First-principles data

[DFT-r2SCAN] MnGe2 (#140): 11 component of the elastic stiffness tensor in Voigt notation = 199 GPa, 12 component of the elastic stiffness tensor in Voigt notation = 27.3 GPa, 13 component of the elastic stiffness tensor in Voigt notation = 35.8 GPa, 33 component of the elastic stiffness tensor in Voigt notation = 198 GPa, 44 component of the elastic stiffness tensor in Voigt notation = 46.9 GPa, 66 component of the elastic stiffness tensor in Voigt notation = 81.4 GPa
[DFT-PBEsol] MoNi2 (#63): lowest zone-center optical phonon frequency (negative if imaginary) = 153.9 cm^-1, e-ph coupling constant = 0.206, electron mean free path (EMFP) at 300 K = 9.384 nm
[DFT-HSE06] Co2Pd6Ni(1 0 0) (#69), 7.6 Å thick film (remark: doubtful: it includes the strain energy of another functional's geometry): γ_surf = 1.49 J/m^2
[DFT-r2SCAN] Ca2Pd4GeSb3 (#115): 11 component of the elastic stiffness tensor in Voigt notation = 102 GPa, 12 component of the elastic stiffness tensor in Voigt notation = 68.4 GPa, 13 component of the elastic stiffness tensor in Voigt notation = 85.9 GPa, 33 component of the elastic stiffness tensor in Voigt notation = 127 GPa, 44 component of the elastic stiffness tensor in Voigt notation = 11.8 GPa, 66 component of the elastic stiffness tensor in Voigt notation = 17.5 GPa
[DFT-r2SCAN] CaW6O12 (R-3): density ρ = 9.30 g/cm^3, E_coh per atom = 6.57 eV per atom
[LAK] gurimite (Ba3V2O8): energy at which optical absorption first reaches 10 per micrometre = 4.409 eV, reflectivity R(λ = 589 nm) = 12.46 %, 589 nm refractive index = 2.091, k at 589 nm = 0.000, 193 nm refractive index = 2.076, k at 193 nm = 0.801
[r²SCAN+rVV10] Dy2CBrCl (#156): conduction-band density-of-states effective mass = 1.5 m_e, electron effective density of states (Nc) at 300 K = 4.6e+19 cm⁻³, energy separation to the next conduction band = 3.43 eV
[DFT-PBE] orthorhombic YFeO3 (#62): ΔHf = -2.42 eV per atom
[HSE06+SOC] Mg2Al2Te2S3 (P-3m1), electrons: largest ratio of power factor to scattering time at 300 K = 13 ×10¹⁰ W/(m K² s), largest ratio of power factor to scattering time at 600 K = 35 ×10¹⁰ W/(m K² s), largest ratio of power factor to scattering time at 900 K = 63 ×10¹⁰ W/(m K² s)
[DFT-HSE06] CsMgH3 (R-3m), Zn on Mg's site, site 3b at 0 0 0.5: (0/+2) defect level above the top of the valence band = 1.79 eV, (0/+2) defect level below the bottom of the conduction band = 1.89 eV
[GFN1-xTB (tight binding)] Sn4Ge10SiC (#1), (001)-plane biaxial strain: -0.75%: total energy per atom referenced to zero strain = 0.690 meV per atom, mean in-plane stress (negative in compression) = -0.515 GPa
[DFT-r2SCAN] Mg3AuIn (#221): DOS at the Fermi level (SOC included) = 0.28 per eV per atom
[DFT-r2SCAN] MgRhZn6 (#191): unscreened free-electron (Drude) plasma energy = 5.03 eV, lowest principal unscreened plasma frequency = 4.81 eV, first (lowest) plasmon energy = 13.45 eV, plasmonic figure of merit −ε′/ε″ at 633 nm = 0.22, solar absorptance of an opaque sample = 35 %, fraction of daylight transmitted by a 10-nm-thick film = 16 %
[r²SCAN+rVV10] Tl2AgCrS4 (#15): magnetic moment at the Cr site = 1.25 μ_B
[DFT-PBEsol] MnCoGe (#194), vanadium replacing Mn, with 25% vanadium (remark: doubtful): electronic DOS in a window of about ±0.4 eV centered on the Fermi energy = 0.867 states/eV per atom, spin polarization around the Fermi energy = -14.51 %, total spin moment ms of the cell = 7.948 μ_B, largest atomic spin magnetic moment = 2.656 μ_B
[DFT-r2SCAN] NbPd2Ag (P4/mmm): ε2 at 3 eV excluding the intraband (Drude) term = 20, ε2 at 5 eV excluding the intraband (Drude) term = 8.2